compound; symmetry; method; result
CsLiSnF6; #216; r2SCAN+rVV10; unit-cell volume (36 atoms) 588.2 Å³
Co4HfNbSi4; #65; r2SCAN+rVV10; "unit-cell volume 254.7 Å³; number of atoms in the cell 20; volume per atom 12.73 Å³"
VCr2C2; #63; DFT (r2SCAN); "unit-cell volume (20 atoms) 192.4 Å³; volume per atom 9.620 Å³"
CuCl2; #15; r2SCAN+rVV10; unit-cell volume (36 atoms) 739.4 Å³
AgIn3Sb2Te2; #115; HSE06+D3; "unit-cell volume 263.0 Å³; number of atoms in the cell 8"
MoCd6; #225; vdW-DF-cx; "unit-cell volume (Z = 4) 588.6 Å³; volume per atom 21.02 Å³"
Eu(HF2)F; #129; DFT (r2SCAN); "unit-cell volume 138.1 Å³; number of atoms in the cell 10"
LiAlB4; #71; DFT (PBE); unit-cell volume (Z = 2) 100.6 Å³
Cu2HgSiSe2S2; #5; r2SCAN+rVV10; unit-cell volume (Z = 2) 328.0 Å³
PdNiGe2; #11; MACE-MPA-0 (machine-learned potential); "unit-cell volume (Z = 2) 121.2 Å³; volume per atom 15.15 Å³"
SrAg2SiS3Se; P1; DFT (PBEsol); unit-cell volume (8 atoms) 175.0 Å³
MgSnPBi; I212121; DFT (PBEsol); unit-cell volume (Z = 4) 478.8 Å³
spinel MgAl2S4; -; SevenNet-0+D3(BJ) (machine-learned potential); "unit-cell volume (56 atoms) 1032 Å³; volume per atom 18.43 Å³"
NbMo3Pd8; #12; PET-OMat-S (machine-learned potential); "unit-cell volume (Z = 2) 368.0 Å³; volume per atom 15.33 Å³"
FeGa12; #204; DFT (r2SCAN); "unit-cell volume 418.3 Å³; number of formula units Z 2"
Ba3Sc2O5F2; #139; DFT (r2SCAN); "unit-cell volume 382.1 Å³; number of atoms in the cell 24"
Mg2Y2AgAu3; #107; DFT (PBEsol); "unit-cell volume 321.3 Å³; number of formula units Z 2; volume per atom 20.08 Å³"
Na4FeO4; #15; r2SCAN+U; "unit-cell volume 493.9 Å³; number of atoms in the cell 36"
Ti2Fe3Al; #123; EAM (force field); unit-cell volume (Z = 1) 83.72 Å³
Li4Ge4AsP3; #160; DFT (r2SCAN); "unit-cell volume (hexagonal axes) 693.1 Å³; number of formula units Z 3"
NaMgSb; P4/nmm; PET-OMat-S+D3(BJ) (machine-learned potential); unit-cell volume (6 atoms) 157.2 Å³
La2YFe4Rh2Si6; #139; DFT (r2SCAN); "unit-cell volume 504.0 Å³; number of formula units Z 2"
Sr3Cu2Zn2As4; #164; PET-MAD-S 1.6 (machine-learned potential); "unit-cell volume 246.1 Å³; number of atoms in the cell 11; volume per atom 22.38 Å³"
SrMnF6; R-3m; hybrid DFT (HSE06); "unit-cell volume (hexagonal axes) 304.0 Å³; number of atoms in the cell 24"
Fe3Ni2; #12; PET-OMat-S (machine-learned potential); unit-cell volume (10 atoms) 113.6 Å³
Y6C2I7; C2/m; r2SCAN+rVV10; unit-cell volume (Z = 2) 878.7 Å³
HfB12; #225; DFT (r2SCAN); unit-cell volume (Z = 4) 400.9 Å³
Li3As; #194; DFT (PBEsol); unit-cell volume (Z = 2) 125.5 Å³
Na7LiB4O10; #1; SevenNet-l3i5 (machine-learned potential); "unit-cell volume 254.7 Å³; number of formula units Z 1"
TaW3Mo; #42; PET-MAD-S 1.6 (machine-learned potential); "unit-cell volume 325.3 Å³; number of formula units Z 4"
K4ZnP2; #20; DFT (PBEsol); unit-cell volume (28 atoms) 849.9 Å³
FeNb2Ga2; #127; DFT (PBEsol); "unit-cell volume 153.2 Å³; number of formula units Z 2"